WIr8 intermetallic [I4/mmm] by PET-OMat-S (machine-learned potential) => conventional cell volume (18 atoms) 264.2 Å³
Ti5Mo3 intermetallic [Im-3m] by r²SCAN-L => conventional cell volume 257.6 Å³, number of formula units Z 2, volume per atom 16.10 Å³
Ag2CdPbS4 (silver cadmium lead sulfide) [I-42m] by DFT (r2SCAN) => conventional cell volume 405.6 Å³, number of atoms in the cell 16
InNb3O6 (indium niobium oxide) [P4/mmm] by DFT (r2SCAN) => conventional cell volume 272.4 Å³, number of formula units Z 2
α-strontium uranate by MACE-MPA-0 (machine-learned potential) => conventional cell volume (hexagonal axes) 254.5 Å³, number of atoms in the cell 18
hexagonal molybdenum ditelluride by DFT (LDA) => conventional cell volume 148.7 Å³, number of formula units Z 2
ScAlO3 [Cm] by DFT (PBEsol) => conventional cell volume 207.9 Å³, number of atoms in the cell 20
Zn3Cd2S4Se [P1] by hybrid DFT (HSE06) => conventional cell volume (10 atoms) 226.3 Å³
CuGeO2 [P4/nmm] by DFT (LDA) => conventional cell volume 105.2 Å³, number of formula units Z 2
Cd3SnSeTe3 [R3m] by MACE-MPA-0 (machine-learned potential) => conventional cell volume (hexagonal axes, 24 atoms) 685.4 Å³, volume per atom 28.56 Å³
VCr3Fe10 intermetallic [Amm2] by DFT (r2SCAN) (remark: doubtful) => conventional cell volume (Z = 2) 333.1 Å³, volume per atom 11.90 Å³
Sr4Mn9O17 (strontium manganese oxide) [C2] by PBE+U => conventional cell volume 793.2 Å³, number of formula units Z 2
LaAgRuO4 [P4/mmm] by DFT (r2SCAN) => conventional cell volume 208.7 Å³, number of formula units Z 2
YNi2Si2 (yttrium nickel silicide) [I4/mmm] by PET-OMAD-S (machine-learned potential) => conventional cell volume (Z = 2) 145.7 Å³
Ni2BiSbO8 [Imm2] by CHGNet 0.3.0 (machine-learned potential) => conventional cell volume (Z = 2) 281.7 Å³
SrCu2Si (strontium copper silicide) [P63/mmc] by PET-MAD-S 1.6 (machine-learned potential) => conventional cell volume 157.5 Å³, number of formula units Z 2
W2O2(PO4)(P2O7) [P-1] by r²SCAN+U => conventional cell volume (36 atoms) 518.8 Å³, volume per atom 14.41 Å³
Ca2CoOsO6 double perovskite by r²SCAN+U => conventional cell volume (20 atoms) 229.2 Å³
Ni2Pd2SnSi (nickel palladium tin silicide) [P4mm] by DFT (r2SCAN) => conventional cell volume 85.50 Å³, number of atoms in the cell 6
GeSiO4 [F-43m] by SevenNet-0 (machine-learned potential) => conventional cell volume 459.1 Å³, number of atoms in the cell 24, volume per atom 19.13 Å³
Y3Rh4Ge4 (yttrium rhodium germanide) [Immm] by DFT (r2SCAN) => conventional cell volume 394.7 Å³, number of formula units Z 2
Cd3Hg3Se5Te [P3m1] by r²SCAN+D4+SOC => conventional cell volume (Z = 1) 355.7 Å³, volume per atom 29.64 Å³
Ni2GaAs (nickel gallium arsenide) [Pmn21] by DFT (PBE) => conventional cell volume 110.7 Å³, number of formula units Z 2, volume per atom 13.83 Å³
BaSr3Zr2S4Te4 [Amm2] by DFT (PBEsol) => conventional cell volume 815.9 Å³, number of atoms in the cell 28